First-principles data

Compound & Symmetry & Method & Result \\
\hline
trigonal NaTl₂AlBr₆ (sodium thallium aluminum bromide) & P3̄m1, no. 164 & r2SCAN+rVV10 & hole mass (in the ab plane) 1.4 m_e; hole mass (along c) 7.8 m_e \\
triclinic Cu₃Nb₂O₈ (copper niobium oxide) & P1̄, no. 2 & DFT (r2SCAN) & hole mass (at 44° from c) 4.7 m_e; hole mass (at 27° from b) 7.7 m_e; hole mass (at 43° from a) 8.4 m_e \\
FrCoCl3 & P63/mmc & r2SCAN+U+rVV10 & hole mass (in the ab plane) 3.9 m_e; hole mass (along c) 2.5 m_e \\
orthorhombic AgScSnS₄ (silver scandium tin sulfide) & Imma, no. 74 & DFT (r2SCAN) & hole mass (along b) 0.40 m_e; hole mass (along c) 1.2 m_e; hole mass (along a) 2.8 m_e \\
tetragonal CeNBr & P4/nmm, no. 129 & r2SCAN+rVV10 & hole mass (in the ab plane) 1.4 m_e; hole mass (along c) 11 m_e \\
trigonal Rb₆Mn₃Cl₁₄ (rubidium manganese chloride) & P3, no. 143 & r2SCAN+U+rVV10 & hole mass (in the ab plane) 18 m_e; hole mass (along c) 6.5 m_e \\
monoclinic CsRbSiTe₂Se & C2/m, no. 12 & r2SCAN+rVV10 & hole mass (along b) 1.1 m_e; hole mass (at 13° from the normal to the ab plane) 2.0 m_e; hole mass (at 13° from a) 6.0 m_e \\
tetragonal LiGeBO₄ & I4̄, no. 82 & DFT (r2SCAN) & hole mass (in the ab plane) 3.9 m_e; hole mass (along c) 9.8 m_e \\
monoclinic C₄H₆N₆O₅ & P2₁, no. 4 & r2SCAN+rVV10 & hole mass (along b) 4.0 m_e; hole mass (at 3° from the normal to the bc plane) 7.1 m_e; hole mass (at 3° from c) 11 m_e \\
Pb2SnAs2S6 & P-3 & r2SCAN+rVV10 & hole mass (in the ab plane) 0.33 m_e; hole mass (along c) 0.43 m_e \\
monoclinic K₃Np(PO₄)₂ & P2₁/m, no. 11 & DFT (r2SCAN) & hole mass (along b) 19 m_e \\
BaLaMgRuO6 & I-4 & DFT (r2SCAN) & hole mass (in the ab plane) 3.9 m_e; hole mass (along c) 2.4 m_e \\
monoclinic K₄OSe & P2₁/c, no. 14 & r2SCAN+rVV10 & hole mass (along b) 3.7 m_e; hole mass (at 2° from the normal to the ab plane) 6.9 m_e; hole mass (at 2° from a) 10 m_e \\
rhombohedral barium hexafluoroplumbate (BaPbF₆) & R3̄, no. 148 & DFT (r2SCAN) & hole mass (in the ab plane) 7.3 m_e; hole mass (along c) 34 m_e \\
monoclinic Rb₃Th₂NpN₆ (rubidium thorium neptunium nitride) & C2/m, no. 12 & DFT (r2SCAN) & hole mass (along b) 1.0 m_e; hole mass (along a) 1.1 m_e \\
rhombohedral MgCo₂F₆ (magnesium cobalt fluoride) & R3, no. 146 & r2SCAN+U & hole mass (in the ab plane) 32 m_e \\
Ba2MgGa2P4 & C2/m & DFT (r2SCAN) & hole mass (at 9° from c) 0.27 m_e; hole mass (at 9° from the normal to the bc plane) 3.2 m_e; hole mass (along b) 4.8 m_e \\
trigonal CuCoGaF₆ (copper cobalt gallium fluoride) & P3̄1c, no. 163 & r2SCAN+U & hole mass (in the ab plane) 20 m_e; hole mass (along c) 13 m_e \\
trigonal LaCu₃S₃ (lanthanum copper sulfide) & P3̄1m, no. 162 & DFT (r2SCAN) & hole mass (in the ab plane) 0.67 m_e; hole mass (along c) 1.5 m_e \\
monoclinic Li₃Pb₂PaS₆ (lithium lead protactinium sulfide) & C2/m, no. 12 & DFT (r2SCAN) & hole mass (at 7° from a) 0.29 m_e; hole mass (along b) 0.58 m_e; hole mass (at 7° from the normal to the ab plane) 1.4 m_e \\
monoclinic C₁₄H₂₂ & P2₁/c, no. 14 & r2SCAN+rVV10 & hole mass (along b) 2.4 m_e; hole mass (at 6° from c) 2.8 m_e; hole mass (at 6° from the normal to the bc plane) 12 m_e \\
Li2Al2CrSbO8 & Cm & r2SCAN+U & hole mass (along b) 2.0 m_e \\
Ba2Ca2P2O & I4/mmm & r2SCAN+rVV10 & hole mass (in the ab plane) 0.27 m_e; hole mass (along c) 1.8 m_e \\
monoclinic AgPt₂Se₄ (silver platinum selenide) & P2/m, no. 10 & DFT (r2SCAN) & hole mass (at 14° from c) 0.38 m_e; hole mass (at 14° from the normal to the bc plane) 1.4 m_e; hole mass (along b) 1.9 m_e \\